First-principles data

Calculations on monoclinic La2SnBi6 in C2/m with r2SCAN+rVV10 yield an electrons per atom (filled shells, La 5d) of 2.3, a band centre from the Fermi level (filled shells, La 5d) of -2.24 eV, an electrons per atom (filled shells, La 4f) of 0.2, a band centre from the Fermi level (filled shells, La 4f) of -1.23 eV, an electrons per atom (filled shells, Sn 5s) of 1.6 and a band centre from the Fermi level (filled shells, Sn 5s) of -7.02 eV.
Calculations on tetragonal Cu2NiO4 in I41/a with r2SCAN+U yield an electrons per atom (filled shells, Cu 3d) of 9.1, a band centre from the valence band top (filled shells, Cu 3d) of -4.49 eV, an electrons per atom (filled shells, Ni 3d) of 8.1, a band centre from the valence band top (filled shells, Ni 3d) of -3.05 eV, an electrons per atom (filled shells, O 2p) of 5.0 and a band centre from the valence band top (filled shells, O 2p) of -3.25 eV.
With DFT-r2SCAN, we obtain for cubic ScNiZnIn in F-43m an electrons per atom (filled shells, In 5s) of 1.3, a band centre from the Fermi level (filled shells, In 5s) of -6.63 eV, an electrons per atom (filled shells, In 5p) of 3.0 and a band centre from the Fermi level (filled shells, In 5p) of -3.14 eV.
With DFT-r2SCAN, we obtain for CaZnO2 in P3121 an electrons per atom (filled shells, Zn 3d) of 9.9, a band centre from the valence band top (filled shells, Zn 3d) of -4.43 eV, an electrons per atom (filled shells, O 2p) of 5.4 and a band centre from the valence band top (filled shells, O 2p) of -1.83 eV.
Calculations on orthorhombic ZrNiAs in Pnma with DFT-r2SCAN yield an electrons per atom (filled shells, Zr 4d) of 3.3, a band centre from the Fermi level (filled shells, Zr 4d) of -2.80 eV, an electrons per atom (filled shells, Ni 3d) of 8.9, a band centre from the Fermi level (filled shells, Ni 3d) of -2.30 eV, an electrons per atom (filled shells, As 4s) of 1.5 and a band centre from the Fermi level (filled shells, As 4s) of -12.59 eV.
Calculations on monoclinic HfZrNi in Cm with DFT-r2SCAN yield an electrons per atom (filled shells, Hf 5d) of 3.1, a band centre from the Fermi level (filled shells, Hf 5d) of -1.86 eV, an electrons per atom (filled shells, Zr 4d) of 3.2, a band centre from the Fermi level (filled shells, Zr 4d) of -1.79 eV, an electrons per atom (filled shells, Ni 3d) of 8.8 and a band centre from the Fermi level (filled shells, Ni 3d) of -2.47 eV.
Calculations on orthorhombic TlLu2F7 in Cmmm with DFT-r2SCAN yield an electrons per atom (filled shells, Lu 4f) of 14, a band centre from the valence band top (filled shells, Lu 4f) of -0.61 eV, an electrons per atom (filled shells, F 2p) of 5.6 and a band centre from the valence band top (filled shells, F 2p) of -2.42 eV.
With r2SCAN+U, we obtain for triclinic Fe(SO4)2 in P1 an electrons per atom (filled shells, Fe 3d) of 5.6, a band centre from the valence band top (filled shells, Fe 3d) of -6.20 eV, an electrons per atom (filled shells, S 3p) of 1.2, a band centre from the valence band top (filled shells, S 3p) of -6.24 eV, an electrons per atom (filled shells, O 2p) of 4.8 and a band centre from the valence band top (filled shells, O 2p) of -3.17 eV.
Calculations on orthorhombic K5SbO4F2 in Amm2 with DFT-r2SCAN yield an electrons per atom (filled shells, K 3p) of 6.0, a band centre from the valence band top (filled shells, K 3p) of -11.30 eV, an electrons per atom (filled shells, Sb 5s) of 0.7, a band centre from the valence band top (filled shells, Sb 5s) of -5.96 eV, an electrons per atom (filled shells, Sb 5p) of 1.2 and a band centre from the valence band top (filled shells, Sb 5p) of -2.62 eV.
With r2SCAN+rVV10, we obtain for C12H15N3O7S in P21 an electrons per atom (filled shells, C 2p) of 2.6, a band centre from the valence band top (filled shells, C 2p) of -5.51 eV, an electrons per atom (filled shells, H 1s) of 0.5, a band centre from the valence band top (filled shells, H 1s) of -7.26 eV, an electrons per atom (filled shells, O 2p) of 4.7 and a band centre from the valence band top (filled shells, O 2p) of -4.57 eV.
Calculations on triclinic ZnInGaTeS3 in P1 with r2SCAN+rVV10 yield an electrons per atom (filled shells, Zn 3d) of 10, a band centre from the valence band top (filled shells, Zn 3d) of -6.42 eV, an electrons per atom (filled shells, In 5s) of 1.0, a band centre from the valence band top (filled shells, In 5s) of -6.17 eV, an electrons per atom (filled shells, In 5p) of 1.6 and an electrons per atom (filled shells, Ga 4s) of 1.0.
With DFT-r2SCAN, we obtain for monoclinic Hf3Cu4Ga2 in C2/m an electrons per atom (filled shells, Ga 4p) of 2.9 and a band centre from the Fermi level (filled shells, Ga 4p) of -2.89 eV.